Computed values

formula & symmetry & case & method & formation energy with Fermi level at valence band top (charge +4) [eV] & formation energy with Fermi level at valence band top (charge +3) [eV] & formation energy with Fermi level at valence band top (charge +2) [eV] & formation energy with Fermi level at valence band top (charge +1) [eV] & formation energy with Fermi level at valence band top (charge -1) [eV] & formation energy with Fermi level at valence band top (charge -2) [eV] \\
\hline
Mg2GeSiN4 & Pmn21 & Ge vacancy, in the growth that favours it most & r²SCAN with HSE06 band edges & 4.29 & 4.61 & 5.03 & 6.46 & 9.57 & 11.96 \\